HfSnB2O6 in R-3 by HSE → net magnetic moment 0.00 μB/formula unit
GdFrS2 in R-3m by r2SCAN+rVV10 → net magnetic moment 0.00 μB/formula unit
scandium tellurate (Sc2TeO6) in P-31m by r²SCAN → net magnetic moment 0.00 μB/formula unit
nickel oxide (NiO) in R-3m by r2SCAN+rVV10 → net magnetic moment 0.00 μB/formula unit